First-principles data

* BiZnPbCl (P-6m2, #187): rev-vdW-DF2 volume of the conventional unit cell 223.6 Å³, number of formula units Z 2, volume per atom 27.95 Å³
* CdZnMg<sub>2</sub>S<sub>4</sub> (Cm, #8): GGA-PBEsol volume of the conventional unit cell 355.2 Å³, number of formula units Z 2, volume per atom 22.20 Å³
* AlZn<sub>2</sub>Nb (P4/mmm, #123): r²SCAN volume of the conventional unit cell 60.12 Å³, number of atoms in the cell 4
* Cu<sub>2</sub>TeCl<sub>6</sub> (R-3, #148): PET-MAD-S 1.6+D3(BJ) (machine-learned potential) volume of the conventional unit cell (hexagonal axes) 638.6 Å³, number of atoms in the cell 27, volume per atom 23.65 Å³
* scandium orthoniobate (C2/m, #12): GGA-PBEsol volume of the conventional unit cell 325.7 Å³, number of formula units Z 4
* Nb2CuSn (P4/mmm): r²SCAN volume of the conventional unit cell 68.56 Å³, number of formula units Z 1
* ZnHg<sub>2</sub>Cd<sub>2</sub>Se<sub>3</sub>S<sub>2</sub> (Cm, #8): r²SCAN volume of the conventional unit cell 527.4 Å³, number of formula units Z 2
* GaCuRbSb<sub>2</sub>O<sub>8</sub> (Pm, #6): r²SCAN volume of the conventional unit cell 329.2 Å³, number of formula units Z 2, volume per atom 12.66 Å³
* rocksalt vanadium monocarbide (Fm-3m, #225): MS2 volume of the conventional unit cell 71.07 Å³, number of formula units Z 4
* V<sub>4</sub>WC<sub>5</sub> (P3m1, #156): rMS-RPBEl volume of the conventional unit cell 105.3 Å³, number of atoms in the cell 10, volume per atom 10.53 Å³
* CuAc<sub>2</sub>P<sub>2</sub>O (C2/m, #12): r²SCAN volume of the conventional unit cell (24 atoms) 530.4 Å³
* GaCsSe<sub>2</sub>-mC16: HSEsol volume of the conventional unit cell 537.3 Å³, number of formula units Z 4